Calculated properties

1. rhombohedral germanium telluride, indium substituting for germanium (InGe), growth conditions giving the lowest defect formation energy: r²SCAN+rVV10 with HSE06 band edges (remark: further charges may be stable) formation energy with Fermi level at valence band top (charge 0) 0.84 eV, formation energy with Fermi level at valence band top (charge -1) 0.94 eV
2. LiBa2ReN4 in P21/m, K on Ba's site, site 2e at 0.69 0.25 0.42, in the growth that favours it most: r²SCAN with HSE06 band edges (remark: further charges may be stable) formation energy with Fermi level at valence band top (charge 0) 1.57 eV, formation energy with Fermi level at valence band top (charge -1) 2.23 eV
3. Cu6Zn3Sn3Se4S8 in Cm, nitrogen substituting for selenium (NSe), 2a site, fractional coordinates 0.22, 0, 0.42, growth limit where the defect forms most readily: r²SCAN with HSE06 band edges formation energy with Fermi level at valence band top (charge 0) 3.10 eV, formation energy with Fermi level at valence band top (charge -1) 3.15 eV
4. SrMg2Sb2 in P-3m1, Al on Mg's site, in the growth that favours it most: r²SCAN+rVV10 with HSE06 band edges formation energy with Fermi level at valence band top (charge +1) -0.49 eV, formation energy with Fermi level at valence band top (charge 0) 0.98 eV
5. InAsS3 in Cmc21, In vacancy, in the growth that favours it most: r²SCAN+rVV10 with HSE06 band edges (remark: further charges may be stable) formation energy with Fermi level at valence band top (charge +2) -0.06 eV, formation energy with Fermi level at valence band top (charge +1) 0.44 eV, formation energy with Fermi level at valence band top (charge 0) 1.44 eV, formation energy with Fermi level at valence band top (charge -1) 1.77 eV, formation energy with Fermi level at valence band top (charge -3) 2.28 eV
6. Ba3Y2O6 in I4/mmm, nitrogen substituting for oxygen (NO), Wyck. 4e, frac. coords 0 0 0.3, defect's lowest-energy growth limit: r²SCAN with HSE06 band edges (remark: further charges may be stable) formation energy with Fermi level at valence band top (charge 0) 1.78 eV, formation energy with Fermi level at valence band top (charge -1) 3.59 eV
7. 4H-SiC in P63mc, B on C's site, site 2a at 0 0 0.19, in the growth that favours it most: r²SCAN with HSE06 band edges formation energy with Fermi level at valence band top (charge +1) 2.53 eV, formation energy with Fermi level at valence band top (charge 0) 2.03 eV, formation energy with Fermi level at valence band top (charge -1) 2.89 eV
8. Cd3BeTe4 in P-43m, N on Te's site, in the growth that favours it most: r²SCAN+rVV10 with HSE06 band edges formation energy with Fermi level at valence band top (charge +1) 4.97 eV, formation energy with Fermi level at valence band top (charge 0) 4.42 eV, formation energy with Fermi level at valence band top (charge -1) 4.54 eV